- RbAuF4 in P4/mmm: SevenNet-0 (machine-learned potential) unit cell volume (6 atoms) 125.2 Å³
- beta-SrSi2 in I41/amd: PBEsol unit cell volume 266.0 Å³, number of formula units Z 4
- In4S in I4/m: r2SCAN+rVV10 unit cell volume (Z = 2) 242.3 Å³
- TbNi6Ge4 in P-6m2: r²SCAN unit cell volume 148.1 Å³, number of formula units Z 1, volume per atom 13.46 Å³